DFT results

When Ti6CoNi2 (Amm2) is calculated with DFT-r2SCAN, the Ti 3d PDOS at EF (states/eV/Ti atom) is 0.68, the Co 3d PDOS at EF (states/eV/Co atom) is 0.35 and the Ni 3d PDOS at EF (states/eV/Ni atom) is 0.20.
When La3Cu2In7 (Cmmm) is calculated with DFT-r2SCAN, the La 5d PDOS at EF (states/eV/La atom) is 0.95, the La 4f PDOS at EF (states/eV/La atom) is 0.080, the Cu 3d PDOS at EF (states/eV/Cu atom) is 0.13, the In 5s PDOS at EF (states/eV/In atom) is 0.046 and the In 5p PDOS at EF (states/eV/In atom) is 0.36.
We ran DFT-r2SCAN on BaMgGa2Al (I-4m2) and found that its Ba 5d PDOS at EF (states/eV/Ba atom) is 0.48, its Ga 4s PDOS at EF (states/eV/Ga atom) is 0.022, its Ga 4p PDOS at EF (states/eV/Ga atom) is 0.42 and its Al 3p PDOS at EF (states/eV/Al atom) is 0.18.
When Cs3Np3SnSe8 (R-3m) is calculated with r²SCAN+rVV10, the Np 6d PDOS at EF (states/eV/Np atom) is 0.14, the Np 5f PDOS at EF (states/eV/Np atom) is 0.58, the Sn 5s PDOS at EF (states/eV/Sn atom) is 0.58, the Sn 5p PDOS at EF (states/eV/Sn atom) is 0.021 and the Se 4p PDOS at EF (states/eV/Se atom) is 0.22.
We ran DFT-r2SCAN on RhZn4Ga (C2/c) and found that its Rh 4d PDOS at EF (states/eV/Rh atom) is 0.31, its Zn 3d PDOS at EF (states/eV/Zn atom) is 0.006, its Ga 4s PDOS at EF (states/eV/Ga atom) is 0.023 and its Ga 4p PDOS at EF (states/eV/Ga atom) is 0.28.
When Pt3Zn7 (C2/m) is calculated with DFT-r2SCAN, the Pt 5d PDOS at EF (states/eV/Pt atom) is 0.22 and the Zn 3d PDOS at EF (states/eV/Zn atom) is 0.008.
We ran DFT-r2SCAN on Sr8MgAu2 (C2/m) and found that its Sr 4d PDOS at EF (states/eV/Sr atom) is 0.86 and its Au 5d PDOS at EF (states/eV/Au atom) is 0.042.
When Cu2AsSe2S (Cmc2_1) is calculated with DFT-r2SCAN, the Cu 3d PDOS at EF (states/eV/Cu atom) is 0.56, the As 4s PDOS at EF (states/eV/As atom) is 0.075, the As 4p PDOS at EF (states/eV/As atom) is 0.13, the Se 4p PDOS at EF (states/eV/Se atom) is 0.66 and the S 3p PDOS at EF (states/eV/S atom) is 0.60.
When La3NiPt8 (Cm) is calculated with DFT-r2SCAN, the La 5d PDOS at EF (states/eV/La atom) is 0.43, the La 4f PDOS at EF (states/eV/La atom) is 0.054, the Ni 3d PDOS at EF (states/eV/Ni atom) is 0.79 and the Pt 5d PDOS at EF (states/eV/Pt atom) is 0.40.
We ran DFT-r2SCAN on Ba5Au2Sn (I4/mcm) and found that its Ba 5d PDOS at EF (states/eV/Ba atom) is 0.82, its Au 5d PDOS at EF (states/eV/Au atom) is 0.033, its Sn 5s PDOS at EF (states/eV/Sn atom) is 0.011 and its Sn 5p PDOS at EF (states/eV/Sn atom) is 0.66.
When ZrVNi (Imma) is calculated with DFT-r2SCAN, the Zr 4d PDOS at EF (states/eV/Zr atom) is 1.10, the V 3d PDOS at EF (states/eV/V atom) is 1.46 and the Ni 3d PDOS at EF (states/eV/Ni atom) is 0.72.
When Fe2AlB2 MAB phase is calculated with DFT-r2SCAN, the Fe 3d PDOS at EF (states/eV/Fe atom) is 0.19, the Al 3p PDOS at EF (states/eV/Al atom) is 0.068 and the B 2p PDOS at EF (states/eV/B atom) is 0.081.
When Yb2Ag7 (Cmcm) is calculated with DFT-r2SCAN, the Yb 5d PDOS at EF (states/eV/Yb atom) is 0.60, the Yb 4f PDOS at EF (states/eV/Yb atom) is 1.11 and the Ag 4d PDOS at EF (states/eV/Ag atom) is 0.036.
We ran DFT-r2SCAN on ScV5Si5 (C2/m) and found that its Sc 3d PDOS at EF (states/eV/Sc atom) is 0.32, its V 3d PDOS at EF (states/eV/V atom) is 0.99 and its Si 3p PDOS at EF (states/eV/Si atom) is 0.053.
When Mg3Rh4Bi (R-3m) is calculated with DFT-r2SCAN, the Rh 4d PDOS at EF (states/eV/Rh atom) is 0.33, the Bi 6s PDOS at EF (states/eV/Bi atom) is 0.039 and the Bi 6p PDOS at EF (states/eV/Bi atom) is 0.16.
When BaLaMn2O5 (P4/mmm) is calculated with r²SCAN+U, the Ba 5d PDOS at EF (states/eV/Ba atom) is 0.001, the La 5d PDOS at EF (states/eV/La atom) is 0.007, the La 4f PDOS at EF (states/eV/La atom) is 0.007, the Mn 3d PDOS at EF (states/eV/Mn atom) is 0.19 and the O 2p PDOS at EF (states/eV/O atom) is 0.056.
When Ba3PdAu3 (Imm2) is calculated with DFT-r2SCAN, the Ba 5d PDOS at EF (states/eV/Ba atom) is 0.58, the Pd 4d PDOS at EF (states/eV/Pd atom) is 0.14 and the Au 5d PDOS at EF (states/eV/Au atom) is 0.044.
When ThCo2Si2 (I4/mmm) is calculated with DFT-r2SCAN, the Th 6d PDOS at EF (states/eV/Th atom) is 0.51, the Th 5f PDOS at EF (states/eV/Th atom) is 0.21, the Co 3d PDOS at EF (states/eV/Co atom) is 0.60 and the Si 3p PDOS at EF (states/eV/Si atom) is 0.21.
We ran DFT-r2SCAN on BaIrSnGe2 (I4mm) and found that its Ba 5d PDOS at EF (states/eV/Ba atom) is 0.23, its Ir 5d PDOS at EF (states/eV/Ir atom) is 0.43, its Sn 5s PDOS at EF (states/eV/Sn atom) is 0.039, its Sn 5p PDOS at EF (states/eV/Sn atom) is 0.34, its Ge 4s PDOS at EF (states/eV/Ge atom) is 0.040 and its Ge 4p PDOS at EF (states/eV/Ge atom) is 0.20.
We ran DFT-r2SCAN on Ta2C (ditantalum carbide) (Pnnm) and found that its Ta 5d PDOS at EF (states/eV/Ta atom) is 0.30 and its C 2p PDOS at EF (states/eV/C atom) is 0.044.
When Ti5Al2C2N (R-3m) is calculated with DFT-r2SCAN, the Ti 3d PDOS at EF (states/eV/Ti atom) is 0.69, the Al 3p PDOS at EF (states/eV/Al atom) is 0.15, the C 2p PDOS at EF (states/eV/C atom) is 0.032 and the N 2p PDOS at EF (states/eV/N atom) is 0.026.
We ran DFT-r2SCAN on Fe2NiCuN (P4/mmm) and found that its Fe 3d PDOS at EF (states/eV/Fe atom) is 0.87, its Ni 3d PDOS at EF (states/eV/Ni atom) is 0.72, its Cu 3d PDOS at EF (states/eV/Cu atom) is 0.22 and its N 2p PDOS at EF (states/eV/N atom) is 0.13.
We ran DFT-r2SCAN on Pd2RhSn (P4/mmm) and found that its Pd 4d PDOS at EF (states/eV/Pd atom) is 0.90, its Rh 4d PDOS at EF (states/eV/Rh atom) is 1.68, its Sn 5s PDOS at EF (states/eV/Sn atom) is 0.16 and its Sn 5p PDOS at EF (states/eV/Sn atom) is 0.19.
We ran r²SCAN+rVV10 on Sn7Te10 (R-3m) and found that its Sn 5s PDOS at EF (states/eV/Sn atom) is 0.28, its Sn 5p PDOS at EF (states/eV/Sn atom) is 0.11, its Te 5s PDOS at EF (states/eV/Te atom) is 0.011 and its Te 5p PDOS at EF (states/eV/Te atom) is 0.51.